DFT results

r²SCAN+rVV10 run on Mg2CuGa3 [Pmm2] finished: unit cell volume (6 atoms) = 100.7 Å³
PBE run on B2 ScIr finished: unit cell volume (2 atoms) = 33.66 Å³, volume per atom = 16.83 Å³